DFT results

formula & space group & functional & result \\
\hline
Mn3AsN & I4/mcm, no. 140 & DFT (r2SCAN) & average Bader volume of Mn 11.2 Å3; average Bader volume of As 23.4 Å3; average Bader volume of N 11.4 Å3 \\
GaLiGe & P6_3mc, no. 186 & DFT (r2SCAN) & average Bader volume of Li 3.7 Å3; average Bader volume of Ga 20.3 Å3; average Bader volume of Ge 27.2 Å3 \\